DFT results

Q: What does r2SCAN+rVV10 with HSE06 band edges give for the cubic thorium mononitride (100)/trigonal Mg4Nb2O9(0001) interface (remark: this method failed a lab check: a barrier's change between two metals on one substrate)?
A: The electron barrier is 1.04 eV and the hole barrier is 4.21 eV.

Q: What does r2SCAN+rVV10 give for monoclinic K2YPaSe4 (P2/m)?
A: The mean Bader charge (K) is 0.79 e, the mean Bader charge (Y) is 1.94 e, the mean Bader charge (Pa) is 1.91 e and the mean Bader charge (Se) is -1.36 e.